Calculated properties

orthorhombic In$_{2}$Cs$_{2}$As$_{2}$O$_{7}$ (Imm2, orthorhombic)
functional: r2SCAN meta-GGA
ΔE$_{f}$: -1.64 eV per atom

tetragonal GaIr$_{2}$BaGe (P4/nmm, tetragonal)
functional: r2SCAN meta-GGA
mean interband ε″ (800–2500 nm): 32